First-principles data

r²SCAN gives the (110) surface of Na3Cu3As2S6 (#217) a surface energy of 0.14 J/m². r2SCAN+rVV10 with HSE06 band edges predicts that the Cl_S defect in RbPaS3 (#221) (under the most favorable growth conditions for the defect) has a formation energy with Fermi level at valence band top (charge +1) of -0.56 eV and a formation energy with Fermi level at valence band top (charge 0) of 1.04 eV.